Computed values

[PET-OMAD-S (machine-learned potential)] VMo3N4 (space group P-6m2): lowest zone-center optical phonon frequency (negative if imaginary) = 111.8 cm^-1
[r2SCAN meta-GGA] cubic Sc₄Zr₄Pt₇Cu (space group P4̄3m): width of the photon-energy interval showing hyperbolic behaviour = 0.00 eV, C* = 34, CIE L* = 77, CIELAB red–green component = -2, CIELAB b* = 34, lowest plasma energy ħω_p over all polarisations = 5.23 eV
[HSE06 hybrid DFT] monoclinic LiMoO₃(OH)·H₂O (space group P2₁): theoretical band gap = 3.9 eV
[r2SCAN meta-GGA] tetragonal ScPtCd (space group I4mm): mass per unit volume = 10.53 g/cm³, energy above the convex hull of competing phases = 34 meV/atom, cohesive energy = 4.44 eV per atom, total density of states (TDOS) at EF = 0.29 per eV per atom
[r2SCAN meta-GGA] 4H-Ag (space group P63/mmc), started as P63/mmc: ρ(300 K) = 2 uOhm cm [observed: Ag (fcc, Fm-3m): resistivity 1.6 μΩ cm (293 K)]
[PET-OMAD-S (machine-learned potential)] layered LiRhO₂ (space group R3̄m), -3% (0001) biaxial strain: V/N = 9 Å³ per atom
[DFT-LDA] hexagonal RuAl (space group P6̄m2): E_form = -0.5 eV per atom [observed: RuAl (Pm-3m): formation enthalpy -120 kJ/mol]
[r2SCAN+rVV10] trigonal CsRbPtC₂ (space group P3̄m1): E_form = -0.1 eV per atom